With r2SCAN meta-GGA, we obtain for Mg3In4Ga (C2/m) a states at the Fermi level per eV per atom of its element (In 5s) of 0.11, a states at the Fermi level per eV per atom of its element (In 5p) of 0.41, a states at the Fermi level per eV per atom of its element (Ga 4s) of 0.11 and a states at the Fermi level per eV per atom of its element (Ga 4p) of 0.36. With r2SCAN meta-GGA, we obtain for Sr3Ge2Si2 (C2/m) a states at the Fermi level per eV per atom of its element (Sr 4d) of 0.24, a states at the Fermi level per eV per atom of its element (Ge 4s) of 0.012, a states at the Fermi level per eV per atom of its element (Ge 4p) of 0.20 and a states at the Fermi level per eV per atom of its element (Si 3p) of 0.28. With r2SCAN meta-GGA, we obtain for Sc2Mg3Pt4 intermetallic (C2/m) a states at the Fermi level per eV per atom of its element (Sc 3d) of 0.50 and a states at the Fermi level per eV per atom of its element (Pt 5d) of 0.12. Calculations on scandium palladium silicide (Sc3Pd7Si4) (C2/m) with r2SCAN meta-GGA yield a states at the Fermi level per eV per atom of its element (Sc 3d) of 0.73, a states at the Fermi level per eV per atom of its element (Pd 4d) of 0.25 and a states at the Fermi level per eV per atom of its element (Si 3p) of 0.48. Calculations on CuAg12In3 intermetallic (P4/mmm) with r2SCAN meta-GGA yield a states at the Fermi level per eV per atom of its element (Cu 3d) of 0.076, a states at the Fermi level per eV per atom of its element (Ag 4d) of 0.043, a states at the Fermi level per eV per atom of its element (In 5s) of 0.10 and a states at the Fermi level per eV per atom of its element (In 5p) of 0.52. With r2SCAN meta-GGA, we obtain for ZrIrGa4 (Cmcm) a states at the Fermi level per eV per atom of its element (Zr 4d) of 0.73, a states at the Fermi level per eV per atom of its element (Ir 5d) of 0.29, a states at the Fermi level per eV per atom of its element (Ga 4s) of 0.033 and a states at the Fermi level per eV per atom of its element (Ga 4p) of 0.16. With r2SCAN meta-GGA, we obtain for Y2Ir12Si7 (P-3) a states at the Fermi level per eV per atom of its element (Y 4d) of 0.21, a states at the Fermi level per eV per atom of its element (Ir 5d) of 0.25 and a states at the Fermi level per eV per atom of its element (Si 3p) of 0.13. With r2SCAN meta-GGA, we obtain for CaNi4Sn intermetallic (F-43m) a states at the Fermi level per eV per atom of its element (Ca 3d) of 0.16, a states at the Fermi level per eV per atom of its element (Ni 3d) of 0.88, a states at the Fermi level per eV per atom of its element (Sn 5s) of 0.062 and a states at the Fermi level per eV per atom of its element (Sn 5p) of 0.45. Calculations on CaScZn2 (P4/mmm) with r2SCAN meta-GGA yield a states at the Fermi level per eV per atom of its element (Ca 3d) of 0.37, a states at the Fermi level per eV per atom of its element (Sc 3d) of 0.78 and a states at the Fermi level per eV per atom of its element (Zn 3d) of 0.007. Calculations on Rh12Ir3Cu intermetallic (P4/mmm) with r2SCAN meta-GGA yield a states at the Fermi level per eV per atom of its element (Rh 4d) of 1.12, a states at the Fermi level per eV per atom of its element (Ir 5d) of 1.10 and a states at the Fermi level per eV per atom of its element (Cu 3d) of 0.56. With r2SCAN meta-GGA, we obtain for CaLaMg2Ni (P4/mmm) a states at the Fermi level per eV per atom of its element (Ca 3d) of 0.42, a states at the Fermi level per eV per atom of its element (La 5d) of 0.66, a states at the Fermi level per eV per atom of its element (La 4f) of 0.11 and a states at the Fermi level per eV per atom of its element (Ni 3d) of 0.24. With r2SCAN meta-GGA, we obtain for yttrium selenide (Y4Se7) (P-42m) a states at the Fermi level per eV per atom of its element (Y 4d) of 0.14 and a states at the Fermi level per eV per atom of its element (Se 4p) of 0.090.